Calculated properties

crystal; space group; functional; remark; result
SrV2O4; Cmcm; r2SCAN; another spin order may be lower; magnetic moment 4.00 μB per formula unit
GdInWO6; Pna21; r2SCAN; the magnetic order is undecided; total magnetic moment per formula unit 0.00 μB
L12 CrPt3; -; r2SCAN; -; net moment per formula unit 3.02 μB
CoIrGaAl; P4mm; r2SCAN; -; magnetic moment per formula unit 0.45 μB
BN; Pm-3n; r2SCAN; -; total magnetization 0.00 μB per formula unit
CrWTe4; P-6m2; r2SCAN+rVV10; -; total magnetization 0.00 μB per formula unit
CaMnVTe3; P-6m2; r2SCAN+rVV10; -; total magnetic moment per formula unit 0.00 μB
Li2Pt3O7; C2/m; r2SCAN; -; total magnetic moment per formula unit 0.00 μB
Li2PaF7; R3m; r2SCAN; -; magnetic moment 0.00 μB/formula unit
Ce3Ir2Cu2Si4; Immm; r2SCAN; -; net moment per formula unit 0.00 μB
Hf5Ga3; P63/mcm; r2SCAN; -; magnetic moment per formula unit 0.78 μB
K4Ta4Si3O18; P-43m; r2SCAN; -; net moment per formula unit 0.00 μB
BiCdO2Cl; Amm2; r2SCAN+rVV10; -; magnetic moment per formula unit 0.00 μB
NbWO2Br4; Cm; r2SCAN+rVV10; -; magnetic moment 0.00 μB/formula unit
Hg3(BO3)Cl; R3m; r2SCAN+rVV10; -; total magnetic moment 0.00 μB/formula unit
CoPd2Ni6; C2/m; WC; another spin order may be lower; net moment 6.56 μB/formula unit